- orthorhombic Y5Sc5Si6 (Amm2, no. 38): r2SCAN meta-GGA atomic volume 22 Å³/atom
- W2CuAl5 (P4/mmm): Ziman's formula (on r²SCAN's electron-phonon coupling, with PBEsol's spin-orbit correction) relative increase in electron-phonon resistivity with temperature at 300 K in r²SCAN (spin-orbit correction included, if any) 0.383 % per K
- hexagonal Zr6AlSn2 (P-62m, no. 189): r2SCAN meta-GGA stiffness coefficient c11 195 GPa, stiffness coefficient c12 72.9 GPa, stiffness coefficient c13 80.7 GPa, stiffness coefficient c33 140 GPa, stiffness coefficient c44 71.9 GPa
- MgAu(SeO3)2 (C2/m): r2SCAN meta-GGA electric field gradient (EFG) Vzz at magnesium nuclei -1.58 ×10²¹ V/m², electric field gradient asymmetry η at the magnesium nucleus 0.30, Mg quadrupolar coupling constant CQ (absolute value) 7.58 MHz, maximum magnesium nuclear quadrupole resonance (NQR) frequency 2.23 MHz, electric field gradient (EFG) Vzz at selenium nuclei -35.0 ×10²¹ V/m², electric field gradient asymmetry η at the selenium nucleus 0.21
- orthorhombic Rh3Zn5 (Cmmm, no. 65): r2SCAN meta-GGA bulk modulus K 168 GPa
- Sc7Sn3C2 (Cmmm): r2SCAN meta-GGA bulk modulus K 90 GPa
- monoclinic Ca2AgScSe4 (P2/m, no. 10): r2SCAN meta-GGA ⟨V_Bader⟩(Ag) 19.6 Å³, ⟨V_Bader⟩(Ca) 13.7 Å³, ⟨V_Bader⟩(Sc) 11.3 Å³, ⟨V_Bader⟩(Se) 33.2 Å³
- orthorhombic MnIrPtAu (Pmmm, no. 47): OFR2 magnetic moment per atom 0.0 μ_B/atom
- orthorhombic Ag2MgScF7 (Imm2, no. 44): r2SCAN meta-GGA formation energy from the elements -3.0 eV atom⁻¹
- triclinic CaFe2NpO6 (P1, no. 1): r²SCAN+U electron DOS mass mde 12 m_e, conduction band effective density of states Nc at 300 K 1.1e+21 cm⁻³, separation between the lowest conduction band and the next one of the same spin 0.01 eV, absolute energy difference between the majority- and minority-spin conduction band edges 0.18 eV, effective hole mass 9.9 m_e, hole DOS effective mass 9.9 m_e
- MnSc2Se4 (Fd-3m), neutral Se vacancy, Se-rich: r2SCAN meta-GGA energy of formation 3.9 eV
- orthorhombic Ag3AsSe4 (Pmn2_1, no. 31): r²SCAN, harmonic softest optical mode frequency at the Γ point (r2SCAN, negative for an unstable mode) 17 1/cm, r2SCAN wavenumber of the highest optical mode at Γ excluding the non-analytical term 277 1/cm, lowest r2SCAN vibrational frequency among modes that double the unit cell (negative for an imaginary mode) 16 1/cm, largest imaginary phonon frequency (r2SCAN, given as negative, 0 if none) 0 1/cm, highest phonon frequency calculated with r2SCAN 281 1/cm, first moment of the normalized r2SCAN phonon density of states 118 1/cm
- C2HN3PbS (Pbca): r²SCAN shifted to the HSE06 gap + spin-orbit coupling long-wavelength limit of the optical refractive index n∞ 2.20, ε_inf 4.83, real part of the complex refractive index at 589 nm 2.34, long-wavelength refractive-index anisotropy 0.147, double refraction for 589 nm light 0.171, Abbe value 8.6
- Ba2LaBiO6 (C2/m), (001) surface, ending in half a plane of La over O: r2SCAN meta-GGA γ_surf 1.2 J/m^2
- tetragonal Y2Zn7Al (P-4m2, no. 115): r2SCAN meta-GGA reflectance dip wavelength 440 nm, minimum reflectance of the dip 45 %
- tetragonal ZrTiAg (I4mm, no. 107), under uniaxial strain of +1% in the [100] direction: r²SCAN+D3(BJ) atomic volume 19 Å³/atom
- hexagonal Sc2Al (P6_3/mmc, no. 194): BLYP spin moment at the Sc site 0.00 Bohr magnetons
- ScTi2PtN (I4/mcm), (100) surface, 11.4 Å film: optB88-vdW (remark: doubtful: it includes the strain energy of another functional's geometry) γ_surf 2.2 J/m^2
- zinc-blende BeS (F-43m), -2% biaxial strain in the (110) plane: HSE06 hybrid DFT calculated E_gap 3.9 eV [measured: unstrained BeS (F-43m): band gap = 5.5 eV]
- In3Al3P5N (P3m1): MS-B86bl atomic volume 22 Å³/atom
- orthorhombic InRh3O6 (Cmmm, no. 65): r2SCAN meta-GGA density of states at the Fermi energy 0.47 per eV per atom
- orthorhombic HoCoGe (Pnma, no. 62): r2SCAN meta-GGA total moment (4f moments not included) 0.00 μB per formula unit
- Fe2NiTe2, two-dimensional (2D) nanosheet: DFT-LDA E_vac − EF 4.3 eV
- monoclinic Ag2Ga2TeSe3 (C2, no. 5), missing tellurium atom: r²SCAN+rVV10 with HSE06 band edges (2+/0) transition level above the valence band 0.40 eV, (2+/0) transition level below the conduction band 0.97 eV, (0/−) acceptor level above the valence band 0.63 eV, (0/−) acceptor level below the conduction band 0.73 eV, (−/2−) double acceptor level above the valence band 1.20 eV, (−/2−) double acceptor level below the conduction band 0.17 eV